Task: estimate the hybrid DFT (HSE06) result for Ba2LiAgP2 (C2/m).
Answer: unit cell volume 618.5 Å³ and number of formula units Z 4

Q: What does DFT (PBEsol) give for Nb3TiSi2Sn2 (P-6m2)?
A: The unit cell volume (Z = 2) is 297.2 Å³.

Q: What does DFT (r2SCAN) give for Fe$_{6}$N$_{2}$NiPt (Fm-3m)?
A: The unit cell volume (40 atoms) is 444.7 Å³.

Task: estimate the DFT (LDA) result for zirconium(IV) selenide (ZrSe$_{2}$) (Fd-3m).
Answer: unit cell volume (48 atoms) 1187 Å³

Q: What does DFT (PBEsol) give for AlGaSb$_{2}$ (P-4m2)?
A: The unit cell volume is 115.8 Å³ and the number of formula units Z is 1.

Task: estimate the hybrid DFT (HSE06) result for CuMnF4 (C2/m).
Answer: unit cell volume 150.4 Å³ and number of formula units Z 2

Task: estimate the PET-MAD-S 1.6 (machine-learned potential) result for AuAg9In2 (Cmmm).
Answer: unit cell volume (24 atoms) 433.6 Å³

Task: estimate the DFT (r2SCAN) result for Ga$_{12}$Ir$_{13}$Si$_{16}$ (Pm-3m).
Answer: unit cell volume 620.7 Å³ and number of formula units Z 1

Q: What does DFT (PBEsol) give for Al$_{4}$AsSb$_{3}$ (Amm2)?
A: The unit cell volume (16 atoms) is 440.3 Å³.

Task: estimate the vdW-DF-C09 result for Sn2SSe (Pmm2).
Answer: unit cell volume 104.1 Å³ and number of atoms in the cell 4

Q: What does PBE+D3(BJ) give for Ga$_{4}$SSe$_{7}$Tl$_{4}$ (P3m1)?
A: The unit cell volume (16 atoms) is 432.0 Å³ and the volume per atom is 27.00 Å³.

Q: What does SevenNet-l3i5 (machine-learned potential) give for ScGa2AlO6 (R3)?
A: The unit cell volume (hexagonal axes) is 304.2 Å³ and the number of atoms in the cell is 30.